Computed values

Crystal	Symmetry	Method	Result
Sc2MgCBi	P4/mmm	r²SCAN	shear elastic modulus 69.7 GPa; Young's modulus E 167 GPa; ν 0.20; crystal density 5.99 g/cm3; bulk modulus B 92.6 GPa; universal anisotropy index A^U 0.03
SrIrGa4	Pmma	r²SCAN	shear elastic modulus 39.7 GPa; Young's modulus E 101 GPa; ν 0.27; crystal density 7.93 g/cm3; bulk modulus B 70.7 GPa; universal anisotropy index A^U 0.77
Sr2CoRuSi2	P-4m2	r2SCAN+rVV10	shear elastic modulus 31.8 GPa; Young's modulus E 74.8 GPa; ν 0.17; crystal density 4.58 g/cm3; bulk modulus B 26.5 GPa; universal anisotropy index A^U 3.4
BaFeRuAs2	I-4m2	r²SCAN	shear elastic modulus 33.8 GPa; Young's modulus E 88.1 GPa; ν 0.30; crystal density 6.97 g/cm3; bulk modulus B 74.6 GPa; universal anisotropy index A^U 0.52
RuAl6	Cmcm	r²SCAN	shear elastic modulus 67 GPa
La5Ru3Al2	I2_13	r²SCAN	shear elastic modulus 23.6 GPa; Young's modulus E 63.8 GPa; ν 0.35; crystal density 7.09 g/cm3; bulk modulus B 72.3 GPa; universal anisotropy index A^U 0.39
Tb3O2(SeO3)2Cl	Pnma	r²SCAN	shear elastic modulus 35.1 GPa; Young's modulus E 91.6 GPa; ν 0.30; crystal density 6.05 g/cm3; bulk modulus B 74.2 GPa; universal anisotropy index A^U 1.0
Sn3SeS2	Pnma	r2SCAN+rVV10	shear elastic modulus 21 GPa; Young's modulus E 51 GPa